Calculated properties

| Compound | Symmetry | Functional | Result |
|---|---|---|---|
| orthorhombic Na₂CaNb₄O₈ | No. 64 | HSE06 | volume of the unit cell (Z = 4) 694.2 Å³ |
| tetragonal Ba₂HfSe₄ | No. 139 | PBEsol | unit cell volume 424.3 Å³; number of atoms in the cell 14 |